Simulation summary

r²SCAN with HSE06 band edges predicts that the Ga vacancy in GaAl2P3 (Cc, No. 9) (remark: further charges may be stable) has an unpaired electron count at charge -1 of 2, an unpaired electron count at charge -2 of 1 and an unpaired electron count at charge -3 of 0.00.
rVV10 predicts that a nanosheet of CoI3 (C2/m, No. 12) (1 layer thick) has a cleavage energy of 0.33 J/m^2.
SG4 gives ordered Cd0.4Hg0.6Se (R3m, No. 160) a computed energy gap of 0.00 eV.
r²SCAN predicts that Cu2Al2SeS3 (C2, No. 5) (evaluated at temperature T = 600 K) has a cutoff frequency for 50% of the phonon heat transport in 100 nm grains of 46 cm^-1 and a cutoff frequency for 90% of the phonon heat transport in 100 nm grains of 110 cm^-1.
r²SCAN predicts that OsTe2 (Pnnm, No. 58) has an average self-force constant of Os of 274 N/m and an average self-force constant of Te of 210 N/m.
r²SCAN gives R-Nb2O5 (C2/m, No. 12) a lattice thermal conductivity along the most conductive direction at 300 K (BTE, r2SCAN) of 10.66 W/(m·K).
r²SCAN+rVV10 gives C15H12Ag2N4O6S (P-1, No. 2) an enthalpy of formation of -0.08 eV/atom.
r²SCAN predicts that FeAl2 (Fddd, No. 70) has a cohesive energy per atom of 4.18 eV/atom and a volumetric mass density of 4.66 g cm⁻³.
r²SCAN+U predicts that Ca2FeSbO6 (P21/c) (at 300 K) has a median phonon MFP for thermal transport of 37 nm, a median phonon group velocity (heat-carrying modes) of 3.8 km s⁻¹ and a median relaxation time of heat-carrying phonons of 8.0 ps.
PBEsol predicts that langasite-type La3Ga5SnO14 has an enthalpy of formation of -2.46 eV/atom.
r²SCAN predicts that Mg4IrIn3 (P4/mmm) (remark: metallic, and in good metals electrons carry most of the heat) has a bulk/shear modulus ratio of 2.59, a longitudinal speed of sound of 3.72 km s⁻¹, a S-wave velocity VS of 1.88 km s⁻¹, an average acoustic velocity of 2.10 km s⁻¹, a ΘD of 228 K and a glass limit of κ_lat of 0.55 W/(m·K).
r²SCAN+U predicts that Ni3VO4(AsO4) (C2/m, No. 12) has a computed energy gap of 2.88 eV.